| compound | space group | system | method | remark | result |
|---|---|---|---|---|---|
| C16H24N2NiO10S2 | P-1 | - | r²SCAN+rVV10 | - | average Bader volume of N 9.4 Å^3; average Bader volume of H 4.4 Å^3; average Bader volume of Ni 8.9 Å^3; average Bader volume of C 9.3 Å^3; average Bader volume of O 15.8 Å^3; average Bader volume of S 23.9 Å^3 |
| LiAm<sub>2</sub>O<sub>3</sub> | No. 71 | - | r²SCAN | - | resistivity–mean free path product along the worst axis 70.4 ×10⁻¹⁶ Ω m²; transport spin polarization P<sub>t</sub> 100 % |
| Co<sub>2</sub>BC<sub>3</sub> | No. 69 | - | r²SCAN | - | density of states within about 0.4 eV of the Fermi energy 0.431 states/eV per atom |
| BaSrSnSe<sub>4</sub> | No. 40 | - | r²SCAN+rVV10 | - | calculated logarithmic volume derivative of the minimum direct bandgap -0.90 eV; incompressibility K 27.9 GPa |
| Ca<sub>4</sub>LaSe<sub>5</sub>(110) slab | No. 139 | 8.9-Å-thick slab | SOGGA | - | work function 2.53 eV |
| BeZnSi2P4 | I-4 | - | r²SCAN+rVV10 | - | mean atomic volume 17.7 Å³/atom |
| Ag<sub>7</sub>Cu<sub>2</sub>(0001) slab | No. 148 | 13.6-Å-thick slab | HISS | - | work function 4.40 eV |
| InGa<sub>3</sub>BSb<sub>5</sub> | No. 160 | - | GGA-PBEsol | - | E<sub>form</sub> 0.11 eV atom⁻¹ |
| MgSe | No. 160 | at T = 300 K | r²SCAN+rVV10 | - | lattice contribution to the thermal conductivity parallel to a 20 W/(m·K); κ<sub>lat</sub> (b axis) 20 W/(m·K); κ<sub>L</sub>,c 19 W/(m·K) |
| Cd2Sc3InO8 | R-3m | -2.4% biaxial strain in the (0001) plane | r²SCAN | - | strain energy per atom 13.23 meV atom⁻¹; avg. in-plane stress (+ = tension) -6.806 GPa |
| Sc<sub>3</sub>Au<sub>4</sub>Sn<sub>4</sub> | No. 71 | - | r²SCAN | - | mean ε2 over 800–2500 nm (interband only, no Drude term) 31 |
| BiMnSe<sub>2</sub>Cl | No. 12 | - | r²SCAN+rVV10 | - | magnetic moment per atom 0.00 μ_B/atom |
| LaMg<sub>2</sub>AuGe | No. 107 | - | r²SCAN | - | minimum Au–Ge interatomic distance 2.60 Å; minimum Mg–Au interatomic distance 2.70 Å; minimum La–Ge interatomic distance 3.25 Å |
| Sr2Y2O5 | P4/mmm | on the lattice of Sr2Sc2O5 | HSE | - | calculated E<sub>gap</sub> 4.04 eV |
| RbAgBeBr<sub>4</sub> | No. 11 | - | r²SCAN+rVV10 | - | m<sub>e</sub>* at 9° from the ab-plane normal 0.45 mₑ; effective electron mass m*<sub>e</sub> (⊥ to that direction) 0.35 mₑ |
| Ni<sub>2</sub>BiS | No. 122 | - | r²SCAN | - | interband imaginary permittivity ε″ at 0.5 eV 44; interband imaginary permittivity ε″ at 0.75 eV 45; interband imaginary permittivity ε″ at 1 eV 40; interband imaginary permittivity ε″ at 1.25 eV 41; interband imaginary permittivity ε″ at 1.5 eV 28; interband imaginary permittivity ε″ at 2 eV 20 |
| VIn<sub>2</sub>F<sub>4</sub> | No. 139 | - | r²SCAN | - | lowest optical-branch frequency at the BZ center (negative for an imaginary mode) -44.53 cm-1 |
| K3PuCl6 | R-3 | - | r²SCAN+U | - | volume magnetization μ<sub>0M</sub> 0.17 T |
| Y4ScAg5 | P4/mmm | - | r²SCAN | - | ε′(633 nm) -3.5; imaginary part of the dielectric function at 633 nm 6.4 |
| celestine (SrSO<sub>4</sub>) | - | - | r²SCAN | - | electron effective mass along the b axis 0.48 mₑ; electron effective mass m<sub>e</sub>* along the a direction 0.50 mₑ; electron effective mass along c 0.51 mₑ |
| Ta<sub>4</sub>Rh<sub>5</sub> | No. 139 | - | r²SCAN | - | a-axis length 8.423 Å; lattice parameter c 3.929 Å; density ρ 14.75 g/cm3; ⟨d<sub>NN</sub>⟩ 2.670 Å; shortest interatomic distance d<sub>min</sub> 2.638 Å |
| RhSbO<sub>4</sub> | No. 109 | - | r²SCAN shifted to the HSE06 gap | - | long-wavelength refractive index 2.38; electronic contribution to the dielectric constant 5.65; refractive index n (λ = 589 nm) 2.53; long-wavelength birefringence 0.185; optical birefringence at 589 nm 0.178; photon energy at which the direct absorption coefficient reaches 1 μm⁻¹ 2.63 eV |
| AlSiSe<sub>3</sub> | No. 162 | sulfur dopant on a selenium site (S<sub>Se</sub>), defect formation energy minimized over growth conditions | r²SCAN+rVV10 with HSE06 band edges | - | formation energy at the VBM for charge state 0 0.19 eV; formation energy at the VBM for charge state -1 2.85 eV; formation energy at the VBM for charge state -2 4.60 eV |
| Ca<sub>2</sub>CrPt<sub>7</sub>P<sub>3</sub> | No. 119 | - | r²SCAN | metallic, and in good metals electrons carry most of the heat | B/G 2.85; compressional wave velocity 4.47 km/s; transverse elastic wave velocity v<sub>t</sub> 2.19 km/s; average elastic wave velocity v<sub>m</sub> 2.45 km/s; Debye characteristic temperature 286 K; κ<sub>ph</sub>,min 0.75 W/(m·K) |
| BiInSe | Pnma | - | r²SCAN+rVV10 | - | m<sub>e</sub>* 0.13 mₑ |
| CoAl2SO8 | Cmmm | +1.6% biaxial strain in the (001) plane | HSE12s | - | calculated E<sub>gap</sub> 1.69 eV |
| Ti<sub>6</sub>InC | No. 148 | - | r²SCAN | - | modulus of rigidity (G) 63.5 GPa; Young's modulus 163 GPa; transverse contraction ratio 0.28; density ρ 5.26 g/cm3; incompressibility K 125 GPa; universal anisotropy factor A<sub>U</sub> 0.41 |
| RbHgPd2F8 | P-1 | - | r²SCAN | - | magnetic moment per atom 0.08 μ_B/atom |
| K<sub>2</sub>UO<sub>4</sub> | No. 139 | (100)-plane biaxial strain: +1% | DSH | - | calculated min. direct gap 6.293 eV |
| Zn<sub>2</sub>NiRe<sub>2</sub>TeO<sub>14</sub> | No. 163 | - | r²SCAN+rVV10 | - | modulus of rigidity (G) 37 GPa; Young's modulus 93 GPa |
| Ni<sub>2</sub>NbO<sub>5</sub> | No. 9 | - | r²SCAN+U | - | mean atomic volume 10.6 Å³/atom |
| P42/mnm CrO2(110) on Pnnm CuSe2(010) | - | - | r²SCAN+rVV10 | - | work of separation W<sub>sep</sub> 0.870 J/m²; shortest distance across the interface 1.74 Å; ΔΦ (film relative to the substrate) 0.968 eV |